Compound	Space group	Functional	Remark	Result
amorphous Ge46Sb22Se17Te15	-	r2SCAN+rVV10	a learned potential made the glass	density ρ 5.396 g/cm^3; Young modulus 37.180 GPa; mean number of nearest neighbours 3.227; mean bond length 2.622 Å; formation energy relative to the pure elements 0.043 eV atom⁻¹
Au2Zn	No. 139	r2SCAN meta-GGA	-	density ρ 15.64 g/cm^3; decomposition energy (negative if stable) 7 meV/atom; crystal binding energy relative to isolated atoms 2.94 eV atom⁻¹; N(E_F) 0.25 per eV per atom
NaFePtO4	No. 14	r2SCAN+U	-	density ρ 7.50 g/cm^3; decomposition energy (negative if stable) -24 meV/atom
amorphous Ge21As9Se70	-	r2SCAN+rVV10	a learned potential made the glass	density ρ 4.146 g/cm^3; Young modulus 13.201 GPa; mean number of nearest neighbours 2.510; mean bond length 2.386 Å; formation energy relative to the pure elements -0.134 eV atom⁻¹
Ta7Ni	No. 229	r2SCAN meta-GGA	-	density ρ 16.11 g/cm^3; mean nearest-neighbour distance 2.810 Å; unit-cell edge length a 6.488 Å; ⟨d⟩ from the Ta site to its 8 NNs 2.810 Å
a-Hf0.7Si0.3O0.8N0.8	-	r2SCAN+rVV10	a learned potential made the glass	density ρ 8.046 g/cm^3; Young modulus 155 GPa; mean cation coordination number 5.33; mean bond length 2.040 Å; formation energy relative to the pure elements -2.45 eV atom⁻¹
Zn2OF2	No. 72	r2SCAN meta-GGA	-	density ρ 5.21 g/cm^3
SrIrPtSn2	No. 129	r2SCAN meta-GGA	-	density ρ 10.3 g/cm^3
Hf2CN	P4/mmm	r2SCAN meta-GGA	-	density ρ 13.22 g/cm^3; decomposition energy (negative if stable) 12 meV/atom; crystal binding energy relative to isolated atoms 7.84 eV atom⁻¹; N(E_F) 0.21 per eV per atom
RbLiSe	P4/nmm	r2SCAN meta-GGA	-	density ρ 3.57 g/cm^3; decomposition energy (negative if stable) -39 meV/atom; crystal binding energy relative to isolated atoms 3.00 eV atom⁻¹
a-Ge46Si17Se27Te10	-	r2SCAN+rVV10	a learned potential made the glass	density ρ 4.56 g/cm^3
Ca16Ti15TeO48	No. 1	r2SCANh	-	density ρ 4.16 g/cm^3; decomposition energy (negative if stable) 28 meV/atom